First-principles data

| compound | space group | method | remark | result |
|---|---|---|---|---|
| Ba3VS5 | Pnma | r²SCAN+rVV10 shifted to the HSE06 gap | - | theoretical absorption onset relative to the band gap 0.04 eV; energy at which direct absorption first reaches 10 per micrometre 2.58 eV; linear absorption coefficient (direct transitions, 589 nm) 3.2 per μm; theoretical maximum power conversion efficiency of a 0.5 μm thick solar cell from direct absorption 16.4 % |
| MnBeRbS3 | Cmcm, #63 | r²SCAN shifted to the HSE06 gap | - | theoretical absorption onset relative to the band gap 1.01 eV; energy at which direct absorption first reaches 10 per micrometre 2.33 eV; linear absorption coefficient (direct transitions, 589 nm) 0.28 per μm; theoretical maximum power conversion efficiency of a 0.5 μm thick solar cell from direct absorption 14.1 % |
| CuAgBaF6 | P312, #149 | r²SCAN shifted to the HSE06 gap | - | theoretical absorption onset relative to the band gap 0.04 eV; energy at which direct absorption first reaches 10 per micrometre 1.53 eV; linear absorption coefficient (direct transitions, 589 nm) 0.00 per μm |
| PaTbSr2P4 | P2/m, #10 | r²SCAN+rVV10 shifted to the HSE06 gap | 4f levels left out | theoretical absorption onset relative to the band gap 0.18 eV; energy at which direct absorption first reaches 10 per micrometre 1.54 eV; linear absorption coefficient (direct transitions, 589 nm) 34 per μm; theoretical maximum power conversion efficiency of a 0.5 μm thick solar cell from direct absorption 20.4 % |
| Fe3Pu(BO3)4 | C2 | r²SCAN+U shifted to the HSE06 gap | - | theoretical absorption onset relative to the band gap 0.01 eV; energy at which direct absorption first reaches 10 per micrometre 2.63 eV; linear absorption coefficient (direct transitions, 589 nm) 0.00 per μm; theoretical maximum power conversion efficiency of a 0.5 μm thick solar cell from direct absorption 14.5 % |
| PbTlCsS2 | C2/m, #12 | r²SCAN+rVV10 shifted to the HSE06 gap | - | theoretical absorption onset relative to the band gap 0.70 eV; energy at which direct absorption first reaches 10 per micrometre 2.69 eV; linear absorption coefficient (direct transitions, 589 nm) 0.00 per μm; theoretical maximum power conversion efficiency of a 0.5 μm thick solar cell from direct absorption 8.9 % |
| C12H18Fe3N4O18 | P-1, #2 | r²SCAN+U+rVV10 shifted to the HSE06 gap | - | theoretical absorption onset relative to the band gap 0.01 eV; energy at which direct absorption first reaches 10 per micrometre 1.86 eV; linear absorption coefficient (direct transitions, 589 nm) 1.6 per μm; theoretical maximum power conversion efficiency of a 0.5 μm thick solar cell from direct absorption 22.3 % |
| Pu2YLi3S6 | C2/m, #12 | r²SCAN shifted to the HSE06 gap | - | theoretical absorption onset relative to the band gap 0.07 eV; energy at which direct absorption first reaches 10 per micrometre 3.18 eV; linear absorption coefficient (direct transitions, 589 nm) 0.00 per μm; theoretical maximum power conversion efficiency of a 0.5 μm thick solar cell from direct absorption 11.9 % |
| CuLi4H5 | R-3m, #166 | r²SCAN shifted to the HSE06 gap | - | theoretical absorption onset relative to the band gap 0.00 eV; energy at which direct absorption first reaches 10 per micrometre 2.07 eV; linear absorption coefficient (direct transitions, 589 nm) 12 per μm; theoretical maximum power conversion efficiency of a 0.5 μm thick solar cell from direct absorption 22.9 % |
| CsC3N3Se3 | C2/c | r²SCAN+rVV10 shifted to the HSE06 gap | - | theoretical absorption onset relative to the band gap 0.05 eV; energy at which direct absorption first reaches 10 per micrometre 2.55 eV; linear absorption coefficient (direct transitions, 589 nm) 0.00 per μm; theoretical maximum power conversion efficiency of a 0.5 μm thick solar cell from direct absorption 14.5 % |
| PuScCl5 | C2/c, #15 | r²SCAN+rVV10 shifted to the HSE06 gap | - | theoretical absorption onset relative to the band gap 0.00 eV; energy at which direct absorption first reaches 10 per micrometre 0.79 eV; linear absorption coefficient (direct transitions, 589 nm) 3.0 per μm; theoretical maximum power conversion efficiency of a 0.5 μm thick solar cell from direct absorption 21.8 % |
| Ag5In2F12 | C2/m | r²SCAN shifted to the HSE06 gap | - | theoretical absorption onset relative to the band gap 0.02 eV; energy at which direct absorption first reaches 10 per micrometre 1.70 eV; theoretical maximum power conversion efficiency of a 0.5 μm thick solar cell from direct absorption 27.3 % |
| HfNa5As3 | P21/c, #14 | r²SCAN shifted to the HSE06 gap | - | theoretical absorption onset relative to the band gap 0.20 eV; energy at which direct absorption first reaches 10 per micrometre 2.69 eV; linear absorption coefficient (direct transitions, 589 nm) 2.4 per μm; theoretical maximum power conversion efficiency of a 0.5 μm thick solar cell from direct absorption 21.8 % |
| In2La2BaS7 | Pbam, #55 | r²SCAN shifted to the HSE06 gap | - | theoretical absorption onset relative to the band gap 0.35 eV; energy at which direct absorption first reaches 10 per micrometre 3.48 eV; linear absorption coefficient (direct transitions, 589 nm) 0.00 per μm; theoretical maximum power conversion efficiency of a 0.5 μm thick solar cell from direct absorption 10.9 % |
| CdFe2F6 | P42/mnm | r²SCAN+U shifted to the HSE06 gap | - | theoretical absorption onset relative to the band gap 2.66 eV; energy at which direct absorption first reaches 10 per micrometre 6.32 eV; linear absorption coefficient (direct transitions, 589 nm) 0.00 per μm; theoretical maximum power conversion efficiency of a 0.5 μm thick solar cell from direct absorption 0.4 % |
| AgSr2BaCl8 | P-1, #2 | r²SCAN+rVV10 shifted to the HSE06 gap | - | theoretical absorption onset relative to the band gap 0.02 eV; energy at which direct absorption first reaches 10 per micrometre 2.33 eV; linear absorption coefficient (direct transitions, 589 nm) 0.00 per μm; theoretical maximum power conversion efficiency of a 0.5 μm thick solar cell from direct absorption 15.1 % |